Compound	Space group	Method	NN Cu–Br separation [Å]	NN Ge–Br separation [Å]	NN K–Br separation [Å]
K2Cu2GeBr6	No. 12	r2SCAN+rVV10	2.36	2.78	3.23